Simulation summary

crystal  symmetry  system  method  remark  result
Cu15Nb2V3Se20  P-42m  -  r2SCAN  -  number of electrons in occupied 4p states per Se atom 4.6; Se 4p-band center vs. VBM (occupied states) -3.43 eV
C32H30CoN2O10  P-1, no. 2  -  r²SCAN+rVV10  -  G-modulus 5.8 GPa; elastic modulus 15.8 GPa; Poisson's ratio ν 0.35; ρ_calc 1.56 g/cm³; bulk modulus (K) 13.7 GPa; universal elastic anisotropy index 3.8
AsNbP  P2/c, no. 13  2/2 superlattice  r2SCAN  -  E_form -0.7 eV/atom
Br3Ca6NP2  C2/m, no. 12  -  r²SCAN+rVV10  -  density-of-states mass of conduction electrons 1.3 mₑ; effective DOS Nc (T = 300 K) 3.8e+19 cm⁻³; CB1–CB2 separation 0.40 eV; effective hole mass 3.8 mₑ; hole density-of-states effective mass 7.8 mₑ; effective valence band density of states (300 K) 5.4e+20 cm⁻³
V5S4  I4/m  Cl substituting for S, 1 in 12  r2SCAN  -  energy of substitution 1.7 eV
LaMg2Y  Fm-3m, no. 225  -  r2SCAN  -  imaginary part of the interband dielectric function at 3 eV 11; imaginary part of the interband dielectric function at 5 eV 3.6
Zr2CuAl3  Cm  -  r2SCAN  -  average net Bader charge per Zr atom 1.24 e; average net Bader charge per Cu atom -1.85 e; average net Bader charge per Al atom -0.21 e
CuInMg2S4  I-42m, no. 121  valence-band holes  HSE06 + SOC  -  Seebeck coefficient S at T = 600 K and doping concentration 1e+18 cm⁻³ 771 uV/K; Seebeck coefficient S at T = 600 K and doping concentration 1e+19 cm⁻³ 572 uV/K; Seebeck coefficient S at T = 600 K and doping concentration 1e+20 cm⁻³ 376 uV/K; Seebeck coefficient S at T = 600 K and doping concentration 1e+21 cm⁻³ 188 uV/K
Ba8SrPd4  C2/m  -  r2SCAN  -  elastic modulus c11 27.8 GPa; elastic modulus c12 9.7 GPa; elastic modulus c13 8.3 GPa; elastic modulus c22 28.8 GPa; elastic modulus c23 11.9 GPa; elastic modulus c33 25.7 GPa
Ca2GePt4Si3  P-4m2, no. 115  -  r2SCAN  -  magnitude of e²qQ/h at the Ge site 36.9 MHz; frequency of the uppermost Ge NQR line 6.15 MHz
CsSrUBr6  P-31c  -  r²SCAN+U  -  effective mass of conduction electrons within the a–b plane 11 mₑ
InNb6Si  F4132, no. 210  -  PBEsol  -  Allen–Dynes logarithmic average frequency 16.8 meV; λL (clean limit) 127 nm; coherence length ξ of the defect-free superconductor 3 nm; Fermi-surface variation of the superconducting energy gap Δ 22 %; λ⟨ω²⟩ 593 meV²
GeNbSc  I4/mmm, no. 139  -  r2SCAN  -  maximum ρλ over the transport axes 39.9 ×10⁻¹⁶ Ω m²
amorphous 65HfO2–35BaO (mol%)  -  -  r²SCAN+rVV10  a learned potential made the glass; this method failed its lab check; its conductivities tend to be low  Allen–Feldman κ at 100 K 0.334 W/m-K; Allen–Feldman κ at 150 K 0.436 W/m-K; Allen–Feldman κ at 200 K 0.511 W/m-K; Allen–Feldman κ at 250 K 0.565 W/m-K; Allen–Feldman κ at 400 K 0.648 W/m-K; Allen–Feldman κ at 500 K 0.673 W/m-K
Ag2BiGaS4  I-4, no. 82  -  HSE06  without LO-TO splitting  highest phonon wavenumber at q = 0 (without LO–TO splitting) 334 cm⁻¹
FePdRh  I4mm, no. 107  -  r2SCAN  -  local magnetic moment on Fe 3.37 μB; local magnetic moment on Rh 0.82 μB; local magnetic moment on Pd 0.35 μB
Ir2Nb3V3  R32, no. 155  -  r2SCAN  -  unscreened free-carrier plasma energy ħω_p 3.92 eV; energy of the lowest plasmon mode 10.33 eV; −ε1/ε2 at 633 nm 0.12; solar absorptance of an opaque sample 34 %; luminous transmittance of a 10 nm thick film 11 %; width of the hyperbolic frequency range 0.00 eV
palladium diselenide  Pnnm, no. 58  -  r2SCAN  -  nearest-neighbour Se–Se distance 2.40 angstrom; nearest-neighbour bond length d(Pd–Se) 2.56 angstrom
Cs4P6S18Th2  P-1, no. 2  -  r²SCAN+rVV10  -  G-modulus 10.9 GPa; elastic modulus 27.6 GPa; Poisson's ratio ν 0.27; ρ_calc 3.60 g/cm³; bulk modulus (K) 19.0 GPa; universal elastic anisotropy index 0.70
Br6KMgTm  P-31c, no. 163  -  r²SCAN+rVV10  -  average electron effective mass 1.90 mₑ
O8Ti3Zn2  P4332, no. 212  -  r2SCAN  -  average net Bader charge per Zn atom 1.38 e; average net Bader charge per Ti atom 2.34 e; average net Bader charge per O atom -1.22 e
Hg3Se2Te  Cc, no. 9  valence-band holes  r²SCAN + SOC  The undoped crystal's own electrons and holes change the coefficient by 10 μV/K or more up to 10¹⁹ per cm³ at 300 K, up to 10²⁰ at 600 K and up to 10²⁰ at 900 K, and the second set's often at heavier doping and lower temperature too. Those values, of which some even have their sign reversed, hang on the gap, and on giving electrons and holes the same relaxation time. r2SCAN can close a real gap. HSE06 gives these bands a gap of 0.01 eV  Seebeck coefficient S at T = 300 K and doping concentration 1e+18 cm⁻³ -39 uV/K; Seebeck coefficient S at T = 300 K and doping concentration 1e+19 cm⁻³ 100 uV/K; Seebeck coefficient S at T = 300 K and doping concentration 1e+20 cm⁻³ 106 uV/K; Seebeck coefficient S at T = 300 K and doping concentration 1e+21 cm⁻³ 37 uV/K
InS3Si  C2/m, no. 12  -  r²SCAN + SOC  -  S (undoped, highest-σ direction, 900 K) -696 uV/K; intrinsic S at T = 900 K along the principal axis with the second-largest σ -834 uV/K
Be5PdRh4  P4/mmm, no. 123  -  r2SCAN  -  orbital-resolved DOS at EF for Rh 4d (eV⁻¹ per Rh atom) 0.73; orbital-resolved DOS at EF for Pd 4d (eV⁻¹ per Pd atom) 0.16